Calculated properties

VCo5 (#65) | PBEsol (remark: doubtful) | unit cell volume (Z = 2) 126.2 Å³
Ge3S2Se2Te2 (#156) | rVV10 | unit cell volume (Z = 1) 220.4 Å³
RhAs4 (R-3m) | r2SCAN+rVV10 | unit cell volume (hexagonal axes) 281.6 Å³ | number of atoms in the cell 15
Zr2TaTe2 (I4/mmm) | PBE | unit cell volume 252.9 Å³ | number of formula units Z 2
CaCdAg4S4 (#12) | MS-B86bl | unit cell volume (Z = 2) 414.4 Å³
Dy4Co3Ga16 (#123) | r²SCAN | unit cell volume 391.0 Å³ | number of formula units Z 1
Zr2Pd2Cu2GaAl (#115) | r²SCAN | unit cell volume 126.0 Å³ | number of atoms in the cell 8
LiGa4GeSb3 (P-42m) | r2SCAN+D4 | unit cell volume (Z = 1) 222.3 Å³